Simulation summary

monoclinic Ba2ZnO3(001)/cubic SrTiO3(100) was studied in r2SCAN+rVV10, where its work of separation equals 2.40 J/m², its shortest distance across equals 1.84 Å and its interface dipole equals -2.35 eV.
cubic LaSb(100)/cubic VTc(100) was studied in r2SCAN+rVV10, where its work of separation equals 2.52 J/m², its shortest distance across equals 2.65 Å and its contact potential equals 0.01 eV.
Within r2SCAN+rVV10, cubic LaCd(111)/rhombohedral CaCO3(10-14) (remark: this method failed a lab check: work of separation) is found to have a work of separation of 0.84 J/m².
Within r2SCAN+rVV10, Im-3m Ta(100) on Im-3m Na(100) is found to have a work of separation of 1.08 J/m², a shortest distance across of 3.33 Å and a contact potential of 1.20 eV.
Within r2SCAN+rVV10, P6/mmm LaZn5(11-21) on Pmmn TaNi3(100) is found to have a work of separation of 3.60 J/m², a shortest distance across of 2.44 Å and a contact potential of -1.30 eV.
Within r2SCAN+rVV10, tetragonal RuO2(101)/tetragonal Ir3Si(101) is found to have a work of separation of 2.72 J/m², a shortest distance across of 1.68 Å and a contact potential of 0.132 eV.
Within r2SCAN+rVV10, tetragonal WSi2(101)/tetragonal CuAlSe2(101) (remark: this method failed a lab check: work of separation) is found to have a work of separation of 1.25 J/m².
cubic InSb(110)/cubic Ag2O(110) was studied in r2SCAN+rVV10, where its work of separation equals 1.29 J/m², its shortest distance across equals 2.10 Å and its interface dipole equals 0.498 eV.
Within r2SCAN+rVV10, trigonal BaMg2Bi2(0001)/rhombohedral MoS2(0001) is found to have a work of separation of 0.457 J/m², a shortest distance across of 2.75 Å and an interface dipole of -0.553 eV.
Within r2SCAN+rVV10, cubic TiN(100)/hexagonal Nb2GaC(0001) is found to have a work of separation of 3.05 J/m², a shortest distance across of 2.17 Å and a contact potential of -1.84 eV.
Within r2SCAN+rVV10, P63/mmc MoS2(0001) on P63/mmc MoTe2(0001), fit 2 is found to have a work of separation of 0.319 J/m², a shortest distance across of 3.59 Å and an interface dipole of 0.119 eV.
a Mo(110)/W2C(101) stack was studied in r2SCAN+rVV10, where its work of separation equals 4.81 J/m², its work of adhesion (at most twice the metal's surface energy) equals 4.81 J/m², its contact angle equals 65 degrees and its spacing equals 1.57 Å.
Within r2SCAN+rVV10, cubic ZnGa2O4(111)/orthorhombic CaNb2O6(100) is found to have a work of separation of 2.55 J/m², a shortest distance across of 1.99 Å and an interface dipole of 3.03 eV.
Within r2SCAN+rVV10, orthorhombic FeAl6(111)/trigonal Ti6O(10-10) is found to have a work of separation of 3.68 J/m², a shortest distance across of 2.38 Å and a contact potential of 1.11 eV.
Within r2SCAN+rVV10, a Cd(0001)/LiCl(110) stack (remark: this method failed a lab check: a work of adhesion's change between two substrates) is found to have a work of separation of 0.310 J/m², a work of adhesion (at most twice the metal's surface energy) of 0.309 J/m² and a contact angle of 109 degrees.
Within r2SCAN+rVV10, orthorhombic Sc2Te3(001)/cubic K2Te(110) is found to have a work of separation of 0.56 J/m², a shortest distance across of 2.83 Å and an interface dipole of 1.05 eV.
Within r2SCAN+rVV10, cubic PtAl(100)/tetragonal Mn2Au(001) is found to have a work of separation of 3.52 J/m², a shortest distance across of 2.54 Å and a contact potential of 0.65 eV.
Within r2SCAN+rVV10, P63/mmc MoTe2(0001) on I-42m Cu2ZnSiTe4(001) is found to have a work of separation of 0.371 J/m², a shortest distance across of 2.59 Å and an interface dipole of -0.376 eV.
hexagonal Si3N4(10-10)/tetragonal Ba2SnO4(001) was studied in r2SCAN+rVV10, where its work of separation equals 2.06 J/m², its shortest distance across equals 1.62 Å and its interface dipole equals 4.23 eV.
tetragonal Mo3B2(100)/W(110) (Im-3m) was studied in r2SCAN+rVV10, where its work of separation equals 5.62 J/m², its shortest distance across equals 2.19 Å and its contact potential equals -0.265 eV.
Within r2SCAN+rVV10, P6322 BaAl2O4(0001) on P63mc AlN(10-10) is found to have a work of separation of 2.81 J/m², a shortest distance across of 1.79 Å and an interface dipole of -0.61 eV.
tetragonal Ca4As2O(001)/tetragonal BaHCl(001) was studied in r2SCAN+rVV10, where its work of separation equals 0.82 J/m², its shortest distance across equals 2.68 Å and its interface dipole equals -0.73 eV.
P63/mmc Mg(10-10) on I4/mmm Gd2BiO2(103) was studied in r2SCAN+rVV10, where its work of separation equals 1.10 J/m², its shortest distance across equals 1.98 Å and its contact potential equals 0.13 eV.
Within r2SCAN+rVV10, F-43m ZnTe(110) on I-42d CdSnAs2(110) is found to have a work of separation of 1.07 J/m², a shortest distance across of 2.39 Å and an interface dipole of 0.03 eV.
Within r2SCAN+rVV10, Fm-3m NaCl(100) on F-43m GaP(110), fit 2 is found to have a work of separation of 0.197 J/m², a shortest distance across of 2.59 Å and an interface dipole of -1.21 eV.
Within r2SCAN+rVV10, I-42d ZnGeP2(110) on F-43m ZnS(110) is found to have a work of separation of 1.55 J/m², a shortest distance across of 2.29 Å and an interface dipole of 0.16 eV.
cubic RuSi(110)/tetragonal SnO2(100) was studied in r2SCAN+rVV10, where its work of separation equals 2.25 J/m², its shortest distance across equals 1.63 Å and its interface dipole equals -0.697 eV.
Within r2SCAN+rVV10, Fm-3m SrF2(111) on P63/mmc CaIn2P2(0001) is found to have a work of separation of 0.394 J/m², a shortest distance across of 3.32 Å and an interface dipole of -0.310 eV.
Within r2SCAN+rVV10, a Re(0001)/corundum-type Al2O3(0001) stack (remark: this method failed a lab check: a work of adhesion's change between two substrates) is found to have a work of separation of 1.16 J/m², a work of adhesion (at most twice the metal's surface energy) of 1.16 J/m² and a contact angle of 130 degrees.
hexagonal Nb3S4(10-10)/cubic Au(110) was studied in r2SCAN+rVV10, where its work of separation equals 1.54 J/m², its shortest distance across equals 2.52 Å and its contact potential equals -1.43 eV.
I41md NbAs(101) on Imma Zn2SnO4(010) [spinel (110)] was studied in r2SCAN+rVV10 (remark: this method failed a lab check: work of separation), where its work of separation equals 2.58 J/m².
Within r2SCAN+rVV10, monoclinic HfTe3(10-1)/tetragonal ZnF2(100) (remark: this method failed a lab check: work of separation) is found to have a work of separation of 0.32 J/m².